compound, space group, functional, result
CaPaUS₆, P3̄1c, r²SCAN+rVV10, electron effective mass mn* (density of states) 10 mₑ; conduction band effective density of states Nc at room temperature 7.9e+20 cm⁻³; energy separation to the next conduction band of the same spin 0.00 eV; energy of the opposite-spin conduction band minimum above the CBM 0.45 eV; hole DOS mass mdh 20 mₑ; effective density of states in the valence band at room temperature 2.3e+21 cm⁻³
I4/mmm Ba2PbO4(001) on Pm-3m SrTiO3(100), -, r²SCAN+rVV10 with HSE06 band edges, Ev(Ba₂PbO₄) - Ev(SrTiO₃) -0.487 eV; Ec(Ba₂PbO₄) - Ec(SrTiO₃) -1.41 eV
YAl₂, P6/mmm, LDA, lowest Γ-point phonon frequency excluding acoustic modes (imaginary reported as negative) 153.9 cm-1
PbSb₂Te₄, R3̄m, r²SCAN+rVV10, volume per atom 33.4 Å³/atom
Zr₁₂Co₆In, Im3̄, r²SCAN, volume per atom 19.2 Å³/atom
orthorhombic MoF₆, -, r²SCAN, r2SCAN gap without SOC 4.50 eV
La₈Po₃O₈Se, P4/mmm, r²SCAN, volume per atom 22.6 Å³/atom
Ni2SbSe2, P63/mmc, r²SCAN+rVV10, C11 149 GPa; C12 87.3 GPa; C13 33.2 GPa; C33 61.1 GPa; C44 20.6 GPa